Simulation summary

tetragonal AlCu (P4/mmm) by EAM (force field) (remark: doubtful: it relaxed to a cell whose proportions differ from the given one's by over 8%) => volume of the conventional unit cell 25.24 Å³, number of atoms in the cell 2
hexagonal Ba3CrTe5 (P6_3/mcm) by r²SCAN => unit cell volume (Z = 2) 618.1 Å³